compound, symmetry, case, experiment, theory, remark, result
Rb₂SnO₂S, Cmcm, -, -, DFT-r2SCAN, -, shortest Sn–O distance 2.06 Å; shortest Sn–S distance 2.37 Å; shortest Rb–O distance 2.97 Å
BaAu₁₁Ga, C2/m, -, -, DFT-r2SCAN, -, ωp 4.46 eV; √⟨v_F²⟩ 7.74 ×10⁵ m/s; ρ0λ product 20.1 ×10⁻¹⁶ Ω m²; min. plasma freq. 4.03 eV; highest plasma frequency ωp in any direction 5.04 eV; resistivity scaling figure of merit ρλ for the best axis 16.0 ×10⁻¹⁶ Ω m²
tetragonal zircon BiVO₄, -, -, "a = 7.303 Å (dreyerite, zircon type, single crystal, X-ray diffraction)", rVV10, -, lattice parameter a 7.379 Å; c-axis lattice parameter 6.534 Å
C₁₁H₁₆BNO₄, P2₁, -, -, r²SCAN+rVV10 shifted to the HSE06 gap, -, long-wavelength refractive index 1.66; electronic dielectric constant 2.75; index of refraction n for 589 nm light 1.69; long-wavelength Δn 0.133; optical birefringence at 589 nm 0.147; Abbe value 33
Ba₃La₆CoNi₂, P3̄1m, -, -, DFT-r2SCAN, -, atomic volume 38 Å^3/atom
Li₈Mn₃Hf₄O₁₅, Cm, -, -, r²SCAN+U, -, ΔEf -2.8 eV atom⁻¹
R3̄c TeO₃ (101̄1) contacted by Pnma Nb₂C (100), -, -, -, r²SCAN+rVV10 with HSE06 band edges, this method failed a lab check: a barrier's change between two metals on one substrate, Schottky barrier height for electrons -0.31 eV; Schottky barrier height for holes 3.46 eV
BaPdO₃, P6₃mc, on the lattice of CaPdO3, -, AM05, -, calculated band gap Eg 1.4 eV
a-Si₃₂.₅Al₉.₂O₁₇.₅N₄₀.₈, -, -, -, r²SCAN+rVV10, a learned potential made the glass, density 2.889 g/cm³; Young's modulus 193.031 GPa; mean number of nearest neighbours around a cation 3.996; average bond length 1.742 Å; per-atom formation energy -1.624 eV atom⁻¹
Tl₂GeF₆, P3̄m1, -, -, DFT-r2SCAN, -, ab-plane hole mass 1.7 m0; hole mass parallel to the c-axis 6.5 m0
Y6Zn2Bi, Immm, -, -, DFT-r2SCAN, -, "unscreened intraband plasma energy 1.47 eV; minimum principal-axis bare plasma energy ħω_p,min 1.21 eV; energy of the lowest-lying plasmon 12.86 eV; plasmonic figure of merit −ε′/ε″ at 633 nm 0.12; αs (opaque sample) 45 %; visible light transmission (VLT) through a 10 nm film 34 %"
calcium-ferrite-type CaGa₂O₄, Pnma, holes, -, HSE06 with spin–orbit coupling, -, (PF/τ)_max (300 K) 20 ×10¹⁰ W/(m K² s); (PF/τ)_max (600 K) 26 ×10¹⁰ W/(m K² s); (PF/τ)_max (900 K) 30 ×10¹⁰ W/(m K² s)
Sr₃Sc₂TeO₉, P3̄m1, -, -, DFT-r2SCAN, -, energy spacing of the two uppermost valence bands 0.05 eV
MnPd₇, Cmmm, -, -, DFT-r2SCAN, -, shear modulus 61.6 GPa; Young's modulus 165 GPa; Poisson coefficient 0.34; density 11.1 g/cm³; bulk modulus under hydrostatic loading 173 GPa; universal anisotropy 0.94
tetragonal Rb₂TeI₆, P4/mnc, -, -, r²SCAN+rVV10, -, principal component of the electric field gradient at the rubidium site 2.15 ×10²¹ V/m²; electric field gradient asymmetry η at the rubidium nucleus 0.39; Rb quadrupolar coupling magnitude 6.93 MHz; highest nuclear quadrupole resonance frequency of rubidium 3.55 MHz; principal component of the electric field gradient at the tellurium site 3.28 ×10²¹ V/m²; electric field gradient asymmetry η at the tellurium nucleus 0.00
SrCaAs₂, P6̄2m, -, -, r²SCAN and r²SCAN+rVV10, -, frequency of the highest polar LO mode 237 cm^-1
CoZnSn₂O₆, R3, -, -, SevenNet-l3i5 (machine-learned potential), -, lowest zone-center optical phonon frequency (negative if imaginary) 101.9 cm^-1
In₈P₇Sb, P4̄m2, -, -, DFT-r2SCAN, -, "elastic stiffness constant C13 50.14 GPa; elastic stiffness constant C33 92.10 GPa; elastic stiffness constant C44 42.89 GPa; VRH Poisson's ratio 0.284; hardness (Vickers, empirical estimate) 4.890 GPa; longitudinal sound velocity vl (polycrystalline) 4.698 km s⁻¹"
NiGa₂Al₆, P6̄2m, -, -, DFT-r2SCAN, -, hyperbolic bandwidth 0.00 eV; average interband ε₂ between 800 and 2500 nm 49
AgSe, I4/m, -2.4% uniaxial strain along [001], -, DFT-PBEsol, -, mean density of states in a window of roughly ±0.2 eV centred on EF 0.313 states/eV per atom; total energy per atom referenced to zero strain 5.825 meV per atom; stress along the uniaxial loading direction (positive for tension) -3.348 GPa
ZrCo₃B₂, P6/mmm, -, -, DFT-r2SCAN, -, Im ε_inter at ħω = 0.5 eV 59; Im ε_inter at ħω = 0.75 eV 39; Im ε_inter at ħω = 1 eV 31; Im ε_inter at ħω = 1.25 eV 27; Im ε_inter at ħω = 1.5 eV 27; Im ε_inter at ħω = 2 eV 22
C₈H₈Br₂F₂, P2₁/c, -, -, r²SCAN+rVV10, -, B/G 2.31; longitudinal speed of sound 2.76 km s⁻¹; transverse sound velocity 1.45 km s⁻¹; average acoustic velocity 1.62 km s⁻¹; θ_Debye 218 K; glass limit of κ_lat 0.65 W/(m·K)
NbRhCu₄, F4̄3m, "Mo-on-Nb substitution, 1 in 4", -, r²SCAN-L, -, substitutional energy 1.4 eV
Pd₈As₂Te, C2/m, -, -, DFT-r2SCAN, -, reflectance (λ = 450 nm) 48 %; reflectance (λ = 550 nm) 47 %; reflectance (λ = 633 nm) 56 %; reflectance (λ = 650 nm) 57 %